Simulation summary

According to PET-OMAD-S (machine-learned potential), orthorhombic AlNZr3 (Cmcm) has a cell volume (Z = 4) of 341.3 Å³.
At the r2SCAN level, tetragonal Pd2Si (dipalladium silicide) (P4/nmm) shows a volume of the conventional unit cell (Z = 2) of 87.56 Å³ and a volume per atom of 14.59 Å³.
At the MACE-MPA-0 (machine-learned potential) level, monoclinic CdMg2O2S (Cm) shows a volume of the unit cell (Z = 4) of 398.0 Å³.
According to MACE-MPA-0 (machine-learned potential), cubic AlAu2Ti (Fm-3m) has a conventional cell volume of 269.1 Å³ and a number of formula units Z of 4.
At the r2SCANh level, tetragonal Ba2HfO4 (I4/mmm) shows a volume of the unit cell of 233.0 Å³ and a number of atoms in the cell of 14.
At the PBEsol level, cubic Cu4RuTi (F-43m) shows a cell volume V of 295.3 Å³, a number of formula units Z of 4 and a volume per atom of 12.30 Å³.
At the r2SCAN level, K2NbAsO6 (Fm-3m) shows a unit cell volume (40 atoms) of 456.5 Å³ and a volume per atom of 11.41 Å³.
At the SevenNet-0 (machine-learned potential) level, orthorhombic Cs2PdS2 (Immm) shows a unit cell volume of 303.6 Å³, a number of atoms in the cell of 10 and a volume per atom of 30.36 Å³.
At the optB88-vdW level, monoclinic AsSb3Sn4Sr2 (Cm) shows a cell volume V of 670.2 Å³, a number of formula units Z of 2 and a volume per atom of 33.51 Å³.
According to HSE06+D3, YOBr (P4/nmm) has a volume of the conventional unit cell (6 atoms) of 124.5 Å³.
At the HSE06 level, orthorhombic CdCu2S4Si (Pmn2_1) shows a cell volume of 311.8 Å³ and a number of formula units Z of 2.
According to r2SCAN+SOC, tetragonal AuZr4 (I4/mmm) has a volume of the conventional unit cell (Z = 2) of 218.3 Å³.
According to GFN1-xTB (tight binding), monoclinic AlGaIn6P8 (Pm) has a conventional cell volume of 403.8 Å³, a number of atoms in the cell of 16 and a volume per atom of 25.23 Å³.
At the LDA level, tetragonal CsHgLiS2 (I-4m2) shows a unit cell volume (Z = 2) of 235.9 Å³.
At the r2SCAN+rVV10 level, triclinic Cd6Cs6Te11 (P1) shows a volume of the unit cell (Z = 2) of 1860 Å³.
At the r2SCAN level, orthorhombic CoCr3 (Pmmm) shows a cell volume V (Z = 1) of 44.41 Å³.
According to PET-OMat-S (machine-learned potential), rhombohedral Cu2NiSr (R3m) has a conventional cell volume (hexagonal axes) of 233.3 Å³ and a number of atoms in the cell of 12.
At the r2SCAN+rVV10 level, trigonal Nb4S3Se2Te3 (P3m1) shows a unit cell volume of 277.0 Å³ and a number of formula units Z of 1.
At the r2SCAN level, PtCu (C2) shows a unit cell volume of 218.0 Å³ and a number of formula units Z of 8.
According to PBEsol, Sc4RhPd2Ag (R-3m) has a unit cell volume (hexagonal axes) of 422.2 Å³ and a number of atoms in the cell of 24.
At the PBEsol level, rhombohedral CuPd2Sn4 (R-3m) shows a unit cell volume (hexagonal axes, 21 atoms) of 429.3 Å³.
According to r2SCAN, tetragonal La4Sb4SeSr (I4/mmm) has a volume of the conventional unit cell of 693.0 Å³ and a number of atoms in the cell of 20.
According to r2SCAN+SOC, HfSe4 (P4/mcc) has a cell volume V (Z = 2) of 248.6 Å³ and a volume per atom of 24.86 Å³.
According to PBE0, Al2Se3 (Cc) has a volume of the unit cell (20 atoms) of 507.8 Å³.